PBEsol+DMFT run on NbIr (P21/m), (001) surface, 14.6 Å film finished: largest lasting magnetic moment of any d shell in the paramagnetic regime = 0.110 μ_B, largest equal-time local magnetic moment of any d shell = 1.734 μ_B, quasiparticle mass enhancement = 1.074
r²SCAN+rVV10 with HSE06 band edges run on Ag2BaGeS4(001) [I-42m]/SrO2(001) [I4/mmm] finished: VBO (Ag2BaGeS4 relative to SrO2) = 1.47 eV, CBO (Ag2BaGeS4 relative to SrO2) = -1.61 eV
HSE06 + SOC run on BaAl2O(BO3)2 (No. 155), electron transport finished: Seebeck coefficient at 300 K and a carrier concentration of 1e+18 cm⁻³ = -414 uV/K, Seebeck coefficient at 300 K and a carrier concentration of 1e+19 cm⁻³ = -222 uV/K, Seebeck coefficient at 300 K and a carrier concentration of 1e+20 cm⁻³ = -73 uV/K
r²SCAN+rVV10 run on NbNOF6 (I213) finished: mass per unit volume = 3.23 g/cm³, E_coh = 4.67 eV/atom
r²SCAN+rVV10 shifted to the HSE06 gap run on KNa2GdI6 (potassium sodium gadolinium iodide) (No. 5) finished: n(589 nm, E ⊥ ab) = 1.82, refractive index n along [100] at λ = 589 nm = 1.84, b-axis refractive index at 589 nm = 1.84
DFT-r2SCAN run on Si2ON2 (No. 36) finished: temperature coefficient of the band gap at 300 K = -0.63 meV/K, zero-point motion correction to the bandgap = -614 meV, total bandgap shift (zero-point + thermal) at 300 K = -711 meV, temperature-induced bandgap shift from 0 K to 300 K = -97 meV, average high-frequency dielectric constant ε_∞ = 3.20
DFT-r2SCAN run on MnP-type FeP(011) surface, terminated by P over Fe finished: sphere-integrated magnetic moment of the topmost iron atoms = 2.03 μ_B
DFT (LDA) run on InGa2AlAsSb3 (No. 8) finished: hole conductivity effective mass (directional harmonic mean) = 0.060 m₀, G_H = 32.46 GPa, polycrystalline Young's modulus (Hill) = 81.86 GPa, maximum zone-centre vibrational frequency of the computational cell = 339.6 cm⁻¹, Voigt-Reuss-Hill Poisson ratio ν_VRH = 0.261, Vickers hardness H_V from an empirical formula = 4.902 GPa
DFT-r2SCAN run on Ta-Nb-In compound Ta2Nb2In (No. 12) finished: elastic tensor component C44 = 65.0 GPa, elastic tensor component C55 = 48.9 GPa, elastic tensor component C66 = 70.2 GPa, elastic tensor component C15 = -27.0 GPa, elastic tensor component C25 = 26.0 GPa, elastic tensor component C35 = -5.5 GPa
DFT-r2SCAN run on Ag2CuTeS4 (No. 82) finished: real part of the dielectric function at 633 nm = 8.9, imaginary relative permittivity (2nk) at 633 nm = 15
PBEsol+DMFT run on Fe3B2 (iron boride) (No. 127), P = 1.5 GPa finished: largest lasting magnetic moment of any d shell in the paramagnetic regime = 1.071 μ_B, largest equal-time local magnetic moment of any d shell = 2.012 μ_B, quasiparticle mass enhancement = 2.680
r²SCAN+U shifted to the HSE06 gap run on CuNiFeF6 (copper nickel iron fluoride) (No. 102) finished: theoretical onset energy in excess of the band gap E_g = 0.01 eV, direct absorption edge (α = 10 μm⁻¹) = 1.29 eV, direct optical absorption coefficient α at λ = 589 nm = 1.5 per μm
r²SCAN with HSE06 band edges run on MoIr3/Si(110) interface (remark: this method failed its lab check) finished: φ_Bn = 0.55 eV, φ_Bp = 0.57 eV
DFT-r2SCAN run on Ta-Ru-Pt-Cu compound TaRuPtCu (No. 216) finished: volume per atom = 14.6 Å³ per atom
DFT-PBEsol run on ScPdSb2 (scandium palladium antimonide) (No. 129) finished: formation energy = -0.70 eV/atom
HSE06 + SOC run on CsAs4F13 (No. 82), positive charge carriers (holes) (remark: The holes are so heavy that they may hop rather than move in bands, which the calculation assumes) finished: Seebeck coefficient at 600 K and a carrier concentration of 1e+18 cm⁻³ = 764 uV/K, Seebeck coefficient at 600 K and a carrier concentration of 1e+19 cm⁻³ = 565 uV/K, Seebeck coefficient at 600 K and a carrier concentration of 1e+20 cm⁻³ = 367 uV/K, Seebeck coefficient at 600 K and a carrier concentration of 1e+21 cm⁻³ = 170 uV/K
DFT-r2SCAN run on SrBi3CuS6 (strontium bismuth copper sulfide) (No. 26) finished: largest longitudinal component of the piezoelectric stress tensor in any direction = 1.02 C m⁻², highest longitudinal piezoelectric charge constant d = 31.7 pC/N, maximum piezoelectric strain constant in shear = 78.7 pC/N, absolute value of the hydrostatic piezoelectric modulus d_h = 2.6 pC/N, highest longitudinal piezoelectric coefficient g = 43.8 mV m/N, maximum k_t² = 2.1 %
DFT-r2SCAN run on La3AgN3 (lanthanum silver nitride) (No. 123) finished: mass per unit volume = 7.226 g/cm³, average distance from each atom to its closest neighbor = 2.353 Å, cell length a = 3.763 Å, cell length c = 9.195 Å, average of the 2 shortest interatomic distances from the Ag site = 2.119 Å
DFT-r2SCAN run on CaIr6Ga12 (R-3m) finished: shortest Ir–Ga bond length = 2.51 Å, shortest Ca–Ga bond length = 3.24 Å
rSCAN run on ScAl2B6 (scandium aluminum boride) (No. 191) finished: theoretical energy band gap = 0.00 eV
DFT-r2SCAN run on Mg2InNbO6 (magnesium indium niobium oxide) (No. 146) finished: elastic tensor component C11 = 293 GPa, elastic tensor component C12 = 126 GPa, elastic tensor component C13 = 96.5 GPa, elastic tensor component C33 = 263 GPa, elastic tensor component C44 = 77.6 GPa, elastic tensor component C14 = 10.4 GPa
PBEsol+DMFT run on BiCrF6 (bismuth chromium fluoride) (No. 148) finished: largest lasting magnetic moment of any d shell in the paramagnetic regime = 2.942 μ_B, largest equal-time local magnetic moment of any d shell = 3.025 μ_B
DFT-r2SCAN run on Ir-Pt-Ga compound IrPtGa2 (No. 123) finished: ρ × λ (worst axis) = 15.6 ×10⁻¹⁶ Ω m²
r²SCAN+U run on NaTiO2 (sodium titanium oxide) (No. 12) finished: Néel temperature = 35 K, mean-field transition temperature T_MF = 70 K, paramagnetic Curie–Weiss temperature = -64 K
DFT-r2SCAN run on ScIn2NpO8 (scandium indium neptunium oxide) (No. 65) finished: E_above_hull = 70 meV per atom, E_coh = 5.50 eV/atom, mass per unit volume = 6.73 g/cm³, ΔE_f with SOC = -2.543 eV/atom
DFT-PBEsol run on Y4Zr2As5P (No. 8) finished: theoretical energy band gap = 0.00 eV
r²SCAN+rVV10 run on Cs3KAg2H6 (cesium potassium silver hydride) (No. 164) finished: formation energy = -0.18 eV/atom
DFT-r2SCAN run on Pb4CdSnS6 (lead cadmium tin sulfide) (No. 164) (remark: doubtful) finished: conduction-band effective mass = 0.27 m₀
DFT-PBEsol run on Ti4ZrV3C4 (titanium zirconium vanadium carbide) (No. 160) finished: formation energy = -0.58 eV/atom
DFT-r2SCAN run on ZnGa3ON3 (No. 1) finished: elastic tensor component C11 = 312 GPa, elastic tensor component C12 = 133 GPa, elastic tensor component C13 = 93.5 GPa, elastic tensor component C22 = 310 GPa, elastic tensor component C23 = 94.2 GPa, elastic tensor component C33 = 313 GPa
TASK run on SrCaAg2As2 (P-3m1) finished: conduction-band effective mass = 0.06 m₀
DFT-r2SCAN run on Sc3PSe2 (No. 71) finished: scandium 3d occupation number per atom = 1.9, scandium 3d band centre (filled states only, Fermi level at zero) = -3.31 eV, phosphorus 3p occupation number per atom = 4.1, phosphorus 3p band centre (filled states only, Fermi level at zero) = -3.69 eV, selenium 4p occupation number per atom = 4.8, selenium 4p band centre (filled states only, Fermi level at zero) = -4.94 eV